Computed values

Formula  Symmetry  Theory  Result
MgZr2Zn3  #123  DFT-r2SCAN  electric field gradient Vzz at Mg 0.09 ×10²¹ V/m²; electric field gradient asymmetry η at the magnesium nucleus 0.00; Mg quadrupolar coupling constant CQ (absolute value) 0.425 MHz; highest Mg NQR frequency 0.127 MHz
Be2(BO3)(OH)·H2O  #9  r2SCAN+rVV10  electric field gradient Vzz at B 2.60 ×10²¹ V/m²; electric field gradient asymmetry η at the boron nucleus 0.01; B quadrupolar coupling constant CQ (absolute value) 2.56 MHz; highest B NQR frequency 1.28 MHz
MgPt9Al2  #123  DFT-r2SCAN  electric field gradient Vzz at Mg 0.19 ×10²¹ V/m²; electric field gradient asymmetry η at the magnesium nucleus 0.00; Mg quadrupolar coupling constant CQ (absolute value) 0.921 MHz; highest Mg NQR frequency 0.276 MHz; electric field gradient Vzz at Al -0.11 ×10²¹ V/m²; electric field gradient asymmetry η at the aluminum nucleus 0.00
Nd3Rh4Sn13  #223  DFT-r2SCAN  electric field gradient Vzz at Rh 2.03 ×10²¹ V/m²; electric field gradient asymmetry η at the rhodium nucleus 0.00